Al2SeS (space group R3m, #160), ultrathin sheet, 1 layer; PBE+D3(BJ); cleavage energy: 0.29 J/m^2
Bi3SbTe6 (space group Pm, #6), ultrathin sheet, 1 layer; r2SCAN+rVV10; cleavage energy: 0.29 J/m^2
TaMo3Se8 (space group Cm, #8), ultrathin sheet, 1 layer; r2SCAN+D3(BJ); cleavage energy: 0.48 J/m^2
WTeS (space group C2/m, #12), ultrathin sheet, 2 layers; vdW-DF2; cleavage energy: 0.29 J/m^2
PbSnI6 (space group R3, #146), ultrathin sheet, 1 layer; PET-OMAD-S+D3(BJ) (machine-learned potential); cleavage energy: 0.39 J/m^2
1T-ferrous chloride (space group P-3m1, #164), ultrathin sheet, 1 layer; rev-vdW-DF2; cleavage energy: 0.24 J/m^2
Bi2Te2S (space group R3m), sheet, 1 layer; DFT-LDA; cleavage energy: 0.38 J/m^2
WMoTe4 (space group Pm, #6), ultrathin sheet, 1 layer; PBE+D3(BJ); cleavage energy: 0.57 J/m^2
PdPtSTe (space group R3m, #160), ultrathin sheet, 1 layer; optB88-vdW; cleavage energy: 0.72 J/m^2
CuInP2Se6 (CIPSe) (space group P-31c, #163), ultrathin sheet, 1 layer; PET-OMat-S+D3(BJ) (machine-learned potential); cleavage energy: 0.34 J/m^2
WSSe (space group R3m, #160), ultrathin sheet, 3 layers; CHGNet 0.3.0+D3(BJ) (machine-learned potential); cleavage energy: 0.56 J/m^2
GeP (space group C2/m), sheet, 2 layers; PET-OMat-S+D3(BJ) (machine-learned potential); cleavage energy: 0.45 J/m^2
BN (space group Fmm2), sheet, 3 layers; rev-vdW-DF2; cleavage energy: 0.37 J/m^2
ε-indium monoselenide, ultrathin sheet, 2 layers; PET-OMat-S+D3(BJ) (machine-learned potential); cleavage energy: 0.31 J/m^2
Ga2TeSe (space group P3m1, #156), ultrathin sheet, 2 layers; PBEsol+D3(BJ); cleavage energy: 0.51 J/m^2
HfSnS2Se2 (space group Pm, #6), ultrathin sheet, 3 layers; PBE+D3(BJ); cleavage energy: 0.37 J/m^2
FeOCl (iron oxychloride) (space group Pmmn, #59), ultrathin sheet, 2 layers; rev-vdW-DF2 (remark: not the ground state); cleavage energy: 0.23 J/m^2
3R graphite (carbon), ultrathin sheet, 1 layer; AIREBO (force field) (remark: doubtful: it includes the strain energy of another functional's geometry); cleavage energy: 0.29 J/m^2
Sb2AsClBr2 (space group Pmn21), sheet, 1 layer; MACE-MPA-0+D3(BJ) (machine-learned potential) (remark: doubtful: the cell's symmetry or starting geometry may have kept it from a lower structure); cleavage energy: 0.32 J/m^2
SnZnTeSe (space group R3m, #160), ultrathin sheet, 2 layers; DFT-LDA; cleavage energy: 1.10 J/m^2
Ge2SSe (space group Pmc2_1, #26), ultrathin sheet, 1 layer; rev-vdW-DF2; cleavage energy: 0.50 J/m^2
Zr3TiSe8 (space group Pmm2), sheet, 1 layer; PBE+D3(BJ); cleavage energy: 0.42 J/m^2
antimonselite (antimony triselenide), ultrathin sheet, 1 layer; optB88-vdW; cleavage energy: 0.47 J/m^2
BiSb3Te6 (space group Pm, #6), ultrathin sheet, 2 layers; PBE+D3(BJ); cleavage energy: 0.46 J/m^2
orthorhombic germanium monosulfide, ultrathin sheet, 2 layers; rVV10; cleavage energy: 0.55 J/m^2
SnO (space group Pmn21), sheet, 2 layers; PBEsol+D3; cleavage energy: 0.56 J/m^2
ThTe2I2 (space group C2/m, #12), ultrathin sheet, 3 layers; PET-OMat-S+D3(BJ) (machine-learned potential); cleavage energy: 0.30 J/m^2
1T-TiSe2 (space group P-3m1), sheet, 4 layers; PBE+D3(BJ); cleavage energy: 0.61 J/m^2
BiSbSe2Te (space group C2/m, #12), ultrathin sheet, 1 layer; SevenNet-0+D3(BJ) (machine-learned potential); cleavage energy: 0.46 J/m^2
CdI2-type hafnium diselenide, ultrathin sheet, 4 layers; PBE+D3(BJ); cleavage energy: 0.48 J/m^2
WMoSe4 (space group Pmmn, #59), ultrathin sheet, 2 layers; r2SCAN+D3(BJ)-ATM; cleavage energy: 0.33 J/m^2
14H-cadmium iodide (space group P3m1, #156), ultrathin sheet, 3 layers; PET-OMat-S+D3(BJ) (machine-learned potential); cleavage energy: 0.22 J/m^2